With r²SCAN, we obtain for Ba3In2O5Cl2 (I4/mmm) a work of adhesion to Ag(111) by r2SCAN of 0.14 J/m², an energy of the interface with Ag(111) by r2SCAN of 0.91 J/m² and a wetting ratio with Ag(111) by r2SCAN of 0.08.